At the r2SCAN level, the (0001) surface of K6PtSb2 [R-3m] shows a ΔE_ads of undissociated CH4 at the r²SCAN level of -0.08 eV.

In experiments on CuAlSe2 (I-42d), the band gap is 2.67 eV (chalcopyrite, 298 K). At the HSE06 level, chalcopyrite CuAlSe2 [I-42d, No. 122] shows a theoretical smallest direct gap of 2.28 eV.

Measurements on CaHfO3 (Pnma) find a formation enthalpy of -433 kcal/mol, or -3.755 eV/atom (298 K). At the LDA level, CaHfO3 [R3c, No. 161] shows an E_form of -3.81 eV atom⁻¹.

According to r2SCAN, inverse spinel MgIn2O4 [P4122, No. 91] has a relative change in cell parameter a (%) for a relative volume change of 1% of 0.34 and a percent change in lattice parameter c per 1% change in volume of 0.32.

At the r2SCAN level, Na2LiCe3S6 [C2/m] shows a principal EFG component V_zz at the Na site of 0.084 ×10²¹ V/m², a η_Q(Na) of 0.03, an absolute value of eQV_zz/h at the sodium nucleus of 0.211 MHz, a highest zero-field quadrupole resonance frequency of the Na nuclei of 0.106 MHz, a principal EFG component V_zz at the Li site of 0.008 ×10²¹ V/m² and a η_Q(Li) of 0.07.

At the HSE06 level, HoYGeI2 [P3m1, No. 156] (remark: 4f levels left out) shows a theoretical smallest direct gap of 0.96 eV.

According to r2SCAN+rVV10, YSb3Te6(001) surface [P21/m, No. 11] has an E_surf of 0.29 J m⁻².

At the r2SCAN level, BaNi12B6 [R-3m] shows a ħω_p (intraband, unscreened) of 2.98 eV, a minimum Drude plasma frequency over polarization directions of 2.76 eV, a lowest plasmon frequency of 16.79 eV, a −ε′/ε″ (633 nm) of 0.27, a percentage of solar radiation absorbed by an opaque slab of 41 % and a visible light transmittance of a 10 nm film of 28 %.

According to r2SCAN+rVV10, BaO [P63/m, No. 176] has an absolute value of eQV_zz/h at the oxygen nucleus of 1.16 MHz and a highest zero-field quadrupole resonance frequency of the O nuclei of 0.342 MHz.

According to r2SCAN+rVV10, a neutral Ge vacancy in GeAsSe [Pnna] (site 4c at 0.25 0 0.23, Ge-rich) has a net moment change of 0.0 Bohr magnetons.

At the r2SCAN level, InHf3N2 [P63/mmc, No. 194] shows an imaginary part of the interband dielectric function at 3 eV of 13 and an imaginary part of the interband dielectric function at 5 eV of 6.1.

At the r2SCAN+rVV10 with HSE06 band edges level, the point defect Te_{Se} in SbAsTeSe2 [R3m, No. 160] (3a site (0, 0, 0.39), most favorable growth conditions for the defect) shows a formation energy at the VBM for charge state 0 of 0.04 eV.

According to r2SCAN+rVV10, NaSr4Ta3O12 [Im-3m, No. 229] has an E_form of -3.20 eV atom⁻¹.

According to r2SCAN, Ru2ZrIn [Fm-3m] has a ħω_p (intraband, unscreened) of 4.27 eV, a lowest plasmon frequency of 13.83 eV, a percentage of solar radiation absorbed by an opaque slab of 48 %, a visible light transmittance of a 10 nm film of 28 % and an average interband ε₂ between 800 and 2500 nm of 17.

At the r2SCAN with HSE06 band edges level, the point defect Mn_{Mo} in NdMoO4Br [P-1, No. 2] (Wyckoff position 2i (0.23, 0.82, 0.13)) shows an unpaired-spin count for q = 0 of 1, an unpaired-spin count for q = -1 of 2 and an unpaired-spin count for q = -2 of 3.

At the r2SCAN+rVV10 level, Ca(OH)2(0001) on Ir(111) (remark: this method missed its lab check) shows an out-of-plane static ε_r of the film of 4.31.

At the PBEsol level, Fe4Al3Si [P4/mmm, No. 123] shows a volume of 11.1 Å³ per atom.

According to HSE06, In2S3 [R-3c, No. 167] (temperature: 300) has a κ_L,c (300 K, BTE, HSE06) of 3.98 W/mK.

According to r2SCAN, NiAl2 [Fm-3m] has a net magnetic moment μ of 0.00 Bohr magnetons per atom.

At the LDA level, LaIrSn3 [I4mm, No. 107] shows a density of states within about 0.2 eV of the Fermi energy of 0.344 states/eV per atom.

According to r2SCAN, CrNi2Rh5 [I4/mmm, No. 139] has a modulus of rigidity (G) of 128 GPa, a Young's modulus of 324 GPa, a ν of 0.27, a mass per unit volume of 11 g cm⁻³, a K of 232 GPa and a universal elastic anisotropy (A_U) of 0.47.

According to r2SCAN+rVV10, HfSi(110) on FeSi(110) has a d_min (film–substrate) of 2.24 Å and an interfacial dipole energy of -1.20 eV.

At the r2SCAN level, Gd2Pd2In [P4/mbm, No. 127] shows an average Bader charge of Gd of 1.52 e, an average Bader charge of Pd of -1.27 e and an average Bader charge of In of -0.49 e.

According to r2SCAN, Y6Ag5Al [Cmmm] has a L* of 73, a CIELAB a* of 1, a b* (CIELAB color) of 9 and a CIELAB chroma C* of 9.